DFT results

| Crystal | Symmetry | Functional | Cell volume per atom [Å³ per atom] |
|---|---|---|---|
| Bi₂InBaLi | I4̄m2, tetragonal | PET-OMat-S (machine-learned potential) | 33.2 |
| RbNdC₂O₆ | C2/c, monoclinic | r2SCAN | 14.5 |
| MgPmTlBr₆ | P3̄1c, trigonal | r²SCAN+rVV10 | 34.4 |
| WTbC₂ | Pnma, orthorhombic | r2SCAN | 13.1 |